First-principles data

crystal & symmetry & system & theory & ΔH$_{f}$ (E$_{F}$ = E$_{VBM}$ + E$_{g}$/2) [eV] \\
\hline
monoclinic Mg$_{6}$SeS$_{5}$ & C2/m & chlorine on the sulfur site, 4g position, fractional coordinates 0, 0.33, 0, growth environment where the defect forms most readily & r2SCAN with HSE06 band edges & -0.58 \\